We ran LDA on tetragonal SnCo2U2 in #127 and found that its total magnetic moment is 1.09 μB/formula unit.

We ran HISS on tetragonal NiCo3Mn4 in #123 and found that its total magnetic moment is 23.29 μB/formula unit.

When tetragonal ReLiO2F4 in #113 is calculated with r²SCAN+rVV10, the total magnetic moment is 0.00 μB/formula unit.

When orthorhombic RuCrAs in #62 is calculated with r2SCAN, the total magnetic moment is 0.00 μB/formula unit.

We ran LDA on triclinic C5H10N2NiO8 in #2 (remark: another spin order may be lower) and found that its total magnetic moment is 2.00 μB/formula unit.

When NaCl-type PuAs is calculated with MS1 (remark: other calculations of this phase find no net moment), the total magnetic moment is 5.00 μB/formula unit.

When Mn6Zn2BN in P4/mmm is calculated with HSE06 (remark: another spin order may be lower), the total magnetic moment is 21.09 μB/formula unit.

We ran r2SCAN on tetragonal Cu2La2BaO6 in #139 and found that its total magnetic moment is 0.00 μB/formula unit.

We ran r²SCAN+U on tetragonal MoRaO3 in #123 and found that its total magnetic moment is 0.00 μB/formula unit.

When LuNbO4 in P2/c is calculated with r2SCAN, the total magnetic moment is 0.00 μB/formula unit.

We ran r2SCAN on tetragonal GaY3 in #82 and found that its total magnetic moment is 2.1 μB/formula unit.

We ran PBE+U on orthorhombic FeInCoO4 in #74 (remark: another spin order may be lower) and found that its total magnetic moment is 2.00 μB/formula unit.

When hexagonal Cu2Ni3Sc in #186 is calculated with r2SCAN, the total magnetic moment is 0.00 μB/formula unit.

We ran LDA (VWN) on cubic Mn2Sc in #227 (remark: doubtful) and found that its total magnetic moment is 0.00 μB/formula unit.

We ran r2SCAN on tetragonal Ru6Dy4La4Ba in #123 (remark: 4f moments left out; the magnetic order is undecided) and found that its total magnetic moment is 0.00 μB/formula unit.

When tetragonal Co3ZrHf2 in #123 is calculated with HSE06 (remark: doubtful), the total magnetic moment is 2.88 μB/formula unit.

When rhombohedral GaZnSbTe in #160 is calculated with r²SCAN+rVV10, the total magnetic moment is 0.00 μB/formula unit.

When bixbyite Ti2O3 is calculated with r²SCAN+U, the total magnetic moment is 2.0 μB/formula unit.

We ran r2SCAN on rhombohedral RuTlF6 in #166 and found that its total magnetic moment is 0.00 μB/formula unit.

When cubic NiNaRbF6 in #216 is calculated with r²SCAN+U, the total magnetic moment is 0.00 μB/formula unit.

We ran PBE on monoclinic Hg3Na5 in #12 and found that its total magnetic moment is 0.00 μB/formula unit.

When Pa15HfN16 in Im-3m is calculated with r2SCAN, the total magnetic moment is 0.00 μB/formula unit.

We ran r²SCAN+U on cubic CrLi2O4 in #227 and found that its total magnetic moment is 0.00 μB/formula unit.

When trigonal ReMo2S6 in #156 is calculated with r²SCAN+rVV10 (remark: another spin order may be lower), the total magnetic moment is 0.97 μB/formula unit.